DFT results

With r²SCAN, we obtain for α-CsCl a highest phonon at Γ with LO-TO splitting of 157 cm⁻¹ and a LO phonon at Γ of 157 cm⁻¹. Measurements on it find a zone-centre LO phonon of 165 cm⁻¹ (CsCl type, infrared reflectivity oscillator fit).